{"compound": "Br₃Cu₂IK₆", "space_group": "C2, No. 5", "method": "HSE", "conventional cell volume [Å³]": 958.8, "number of formula units Z": 2}
{"compound": "Co₆MgSi₆", "space_group": "P6/mmm, No. 191", "method": "GGA-PBEsol", "conventional cell volume [Å³]": 150.4, "number of formula units Z": 1, "volume per atom [Å³]": 11.57}
{"compound": "ZrTi2CdIn2", "space_group": "I4/mmm", "method": "HSE", "conventional cell volume [Å³]": 474.3, "number of atoms in the cell": 24}
{"compound": "half-Heusler GePdTi", "method": "GGA-PBEsol", "conventional cell volume (Z = 4) [Å³]": 203.8}
{"compound": "Ga₂NiPt", "space_group": "C2/m, No. 12", "method": "r²SCAN", "conventional cell volume (Z = 4) [Å³]": 237.1}
{"compound": "VW", "space_group": "Pm3̄m, No. 221", "method": "OFR2", "conventional cell volume [Å³]": 28.52, "number of atoms in the cell": 2}
{"compound": "CuGa₃V₄", "space_group": "P4̄m2, No. 115", "method": "r²SCAN", "conventional cell volume [Å³]": 111.5, "number of formula units Z": 1}
{"compound": "Mn₃O₄Sr", "space_group": "P4/mmm, No. 123", "method": "r²SCAN+U", "conventional cell volume (8 atoms) [Å³]": 117.4, "volume per atom [Å³]": 14.67}
{"compound": "HfMnRe", "space_group": "Amm2, No. 38", "method": "r²SCAN", "conventional cell volume [Å³]": 390.5, "number of atoms in the cell": 24, "volume per atom [Å³]": 16.27}
{"compound": "HfNb₂Si₂W", "space_group": "Fmm2, No. 42", "method": "r²SCAN+D3(BJ)-ATM", "conventional cell volume [Å³]": 387.0, "number of atoms in the cell": 24}
{"compound": "BaScTe₄Y", "space_group": "Pnma, No. 62", "method": "r²SCAN", "conventional cell volume (Z = 4) [Å³]": 957.6}
{"compound": "Nb₂Si₆Ta", "space_group": "P1, No. 1", "method": "r²SCAN+rVV10", "conventional cell volume (Z = 2) [Å³]": 259.9}